At the PBEsol with the coupling to phonons level, hexagonal Sc2MoC2N in P63/mmc shows a Sommerfeld coefficient of 20.20 mJ/(mol K²).
At the r2SCAN level, tetragonal Cr3GeN in P4/mbm (NSP calculation) shows a heat of formation of -0.03 eV/atom.
According to PBEsol, tetragonal GaAl2P3 in I-4m2 (uniaxially strained by -0.8% along [001]) has a directionally averaged hole effective mass (harmonic mean) of 0.349 m₀, a strain energy of 0.364 meV/atom and a longitudinal stress in uniaxial tension (+) or compression (−) of -0.684 GPa.
According to HSE06, orthorhombic CuAl2PN4 in Pmn21 has a theoretical smallest direct gap of 4.16 eV.
According to SevenNet-0 (machine-learned potential), Pt3PdGeSi3 in Pm (-1.5% biaxial strain in the (100) plane) has a volume of 15.6 Å^3/atom.
At the PBEsol on HSE06 bands + SOC level, tetragonal AlBP2 in P-4m2 (uniaxially strained by +2% along [100]) (remark: doubtful) shows an electron mobility averaged over all directions at room temperature of 322.4 cm²/(V s), an electron mobility along the stress direction at room temperature of 646.9 cm²/(V s), a mean electron mobility transverse to the applied stress at room temperature of 160.2 cm²/(V s), a hole mobility at room temperature averaged over x, y and z of 474.2 cm²/(V s), a hole mobility along the stress direction at room temperature of 60.12 cm²/(V s) and an average hole mobility perpendicular to the stress at room temperature of 681.2 cm²/(V s).
At the HSE06 level, orthorhombic lithium metaphosphate (LiPO3) in P212121 shows a theoretical smallest direct gap of 7.67 eV, a ρ of 2.23 g cm⁻³ and an energy relative to the most stable decomposition products of 31 meV/atom. Measurements on LiPO3 (monoclinic, P2/c) find a density of 2.461 g/cm³.
At the PBE level, tetragonal AlInN2 in P4/mmm (keeping the ScInN2 lattice) shows a theoretical E_gap of 0.34 eV. In experiments on Al0.5In0.5N (alloy, wurtzite, P63mc), the optical gap is 2.56 eV (film, sputtered on sapphire, degenerate n-type 10^20-10^21 cm-3, Burstein-Moss shifted).
According to PET-OMAD-S (machine-learned potential), tetragonal LaPdPb2 in P4/mmm has a Voigt–Reuss–Hill shear modulus of 20.48 GPa, a VRH-averaged elastic modulus E of 55.52 GPa, a highest zone-center phonon frequency of the computed cell of 143.3 cm^-1, a VRH Poisson's ratio of 0.356, a speed of sound (longitudinal, polycrystalline) of 2.903 km/s and a vt (polycrystal) of 1.373 km/s.
According to r²SCAN+rVV10, monoclinic manganese(III) oxychloride (MnOCl) in P21/m has an E_exfol of 14.9 meV/Å².
At the r2SCAN level, LaNiSi in I41md shows a ρ of 6.11 g cm⁻³, an atomisation energy per atom of 5.15 eV/atom and a density of states at the Fermi level of 0.81 per eV per atom.
At the MACE-MPA-0 (machine-learned potential) level, V_N[0] (next to 4 Sc and 2 Y) in tetragonal YSc4N5 in I4/m (vs. pure elements, 40 atoms/cell) shows a formation energy E_f of 2.76 eV.